{"compound": "CdGe2Sn3Se6", "space_group": "C2/m", "method": "HSE06", "computed band gap Eg [eV]": 0.0}
{"compound": "RuCaNaCl₆", "space_group": "P3̄1c, no. 163", "method": "r2SCAN+rVV10 shifted to the HSE06 gap", "computed absorption edge offset above Eg [eV]": 0.03, "direct absorption edge (α = 10 μm⁻¹) [eV]": 3.97, "α at 589 nm (direct transitions only) [per μm]": 0.00, "η_max of an ideal 0.5 μm thick solar cell (direct transitions only) [%]": 11.1}
{"compound": "K2InTlI6", "space_group": "R3", "method": "PET-OMat-S (machine-learned potential)", "Hill-averaged shear modulus GH [GPa]": 4.01, "Hill-averaged Young's modulus [GPa]": 10.70, "single-crystal elastic constant C11 [GPa]": 18.05, "single-crystal elastic constant C12 [GPa]": 9.65, "single-crystal elastic constant C13 [GPa]": 8.37, "single-crystal elastic constant C33 [GPa]": 11.31}
{"compound": "NaAgVBr6", "space_group": "C2", "method": "r2SCAN+U+rVV10", "NV (300 K) [cm^-3]": 1.4e+20, "VB1–VB2 splitting in the spin channel of the VBM [eV]": 0.26, "ΔE to VB top of opposite spin [eV]": 0.00}
{"compound": "KBOF₂", "space_group": "P2₁/c, no. 14", "system": "K vacancy, crystallographic site 4e, x/a = 0.1, y/b = 0.09, z/c = 0.43", "method": "HSE06", "remark": "further charges may be stable", "(-1/0) level relative to the valence band maximum [eV]": 0.98, "(-1/0) level's depth below the conduction band minimum [eV]": 7.13}
{"compound": "Sc2Zr", "space_group": "C2/m", "method": "r2SCAN", "average Bader volume of Sc [Å3]": 17.0, "average Bader volume of Zr [Å3]": 38.8}
{"compound": "AuPtSr₃", "space_group": "P2₁/c, no. 14", "method": "r2SCAN", "E_f [eV atom⁻¹]": -0.7}
{"compound": "SnPb₂SeS₂", "space_group": "C2/c, no. 15", "method": "r2SCAN", "E_f [eV atom⁻¹]": -0.6}
{"compound": "Pr₂(HPO₃)₃·H₂O", "space_group": "P2₁/c, no. 14", "system": "substitutional Cl impurity at the O site, Wyckoff position 4e at (0.34, 0.12, 0.8), chemical potentials fixed by the host's decomposition products", "method": "r2SCAN with HSE06 band edges", "formation energy in the +1 charge state with the Fermi level at the valence band maximum [eV]": -2.67, "formation energy in the 0 charge state with the Fermi level at the valence band maximum [eV]": 3.03, "formation energy in the -1 charge state with the Fermi level at the valence band maximum [eV]": 6.74}
{"compound": "Al₀.₅₁₁Ga₀.₄₈₉Sb", "space_group": "F4̄3m, no. 216", "system": "random alloy", "method": "r2SCAN+rVV10", "mixing energy per atom (ΔE_mix) [meV atom⁻¹]": 3.6, "interaction parameter Ω [eV per shared site]": 0.029, "mass density [g/cm³]": 4.88, "excess volume relative to Vegard's law [%]": 0.0}
{"compound": "Rh₄FeMg₂Ge", "space_group": "P4/mmm, no. 123", "system": "neutral Mg vacancy (site 2 of 2), 32-atom supercell", "method": "PBEsol+DMFT", "maximum dynamically screened moment of a d shell in the paramagnetic state [μ_B]": 3.025, "largest instantaneous d-shell moment m_inst [μ_B]": 3.147}
{"compound": "B1 YSe", "method": "LDA", "remark": "without LO-TO splitting", "top zone-centre optical mode [cm^-1]": 220}
{"compound": "Ta5Mo2", "space_group": "P-1", "method": "r2SCAN", "volume [Å³ per atom]": 17}
{"compound": "Ag4AuZn5", "space_group": "P4/mmm", "method": "r2SCAN", "unscreened Drude ħω_p [eV]": 8.89, "minimum unscreened plasma energy over polarizations [eV]": 8.58, "−ε1/ε2 at 633 nm": 3.2, "total solar absorptance of an opaque surface [%]": 17, "T_lum (film thickness 10 nm) [%]": 42, "hyperbolic bandwidth [eV]": 0.00}
{"compound": "MgBaB₂O₅", "space_group": "C2, no. 5", "system": "ε_biax = +0.5% in the (100) plane", "method": "r2SCAN", "volume [Å³ per atom]": 13}
{"compound": "AlAuS₂", "space_group": "R3̄m, no. 166", "method": "r2SCAN", "lowest ω_opt(Γ) (< 0 if imaginary) [cm^-1]": 91.91, "ε∞ (isotropic average)": 7.030, "zero-frequency electronic refractive index (directional average)": 2.651, "optical anisotropy Δn (ne − no)": 0.365}